{"compound": "wurtzite AlN", "space_group": "P63mc", "system": "Li on Al's site next to Ti on Al's site", "method": "HSE06 hybrid DFT", "binding energy for Fermi level at the valence band maximum (positive means attraction) [eV]": -0.10, "binding energy for Fermi level in the middle of the gap (positive means attraction) [eV]": 1.36, "binding energy for Fermi level at the conduction band minimum (positive means attraction) [eV]": -0.31, "binding energy for neutral pair from neutral constituents (positive means attraction) [eV]": 3.34}
{"compound": "CsGaSe3", "space_group": "No. 14", "system": "arsenic atom occupying a selenium lattice site, at (0.05, 0.68, 0.86) on a 4e lattice site", "method": "r2SCAN+rVV10 with HSE06 band edges", "charge-state transition level (+/0) referenced to the VBM [eV]": 0.74, "charge-state transition level (+/0) under the CBM [eV]": 1.99, "charge-state transition level (0/-) referenced to the VBM [eV]": 0.90, "charge-state transition level (0/-) under the CBM [eV]": 1.83}
{"compound": "Nb2O5", "space_group": "C2/m", "system": "+1% uniaxial strain along [001]", "method": "MS-B86bl", "remark": "doubtful: it relaxed to a cell whose proportions differ from the given one's by over 8%", "strain energy per atom [meV/atom]": -0.051, "longitudinal stress in uniaxial tension (+) or compression (−) [GPa]": 0.136}
{"compound": "Pd8As2Te", "space_group": "C2/m", "method": "r2SCAN meta-GGA", "second-order elastic constant C46 [GPa]": 7.3}
{"compound": "Ta4Nb3", "space_group": "R-3m", "method": "r2SCAN meta-GGA", "V/N [Å³ per atom]": 18.0}
{"compound": "CdAl4P4Se", "space_group": "No. 82", "method": "r2SCAN meta-GGA", "mass density [g/cm3]": 3.21, "signed distance to the hull of all other phases (positive above) [meV/atom]": 68, "cohesive energy (E_coh) [eV atom⁻¹]": 3.83}
{"compound": "RbZn4P3", "space_group": "P4/mmm", "method": "HSE06 with spin–orbit coupling", "intrinsic electrical conductivity in the a direction divided by the relaxation time at 600 K [×10¹⁸ per Ω m s]": 0.0015, "intrinsic electrical conductivity in the a direction divided by the relaxation time at 900 K [×10¹⁸ per Ω m s]": 0.055, "c-axis electrical conductivity per relaxation time σ/τ of the undoped material at 900 K [×10¹⁸ per Ω m s]": 0.0012}
{"compound": "potassium tetrachloropalladate", "space_group": "No. 123", "method": "r2SCAN+rVV10", "first-neighbor distance r(Pd–Cl) [Å]": 2.32, "first-neighbor distance r(K–Cl) [Å]": 3.19}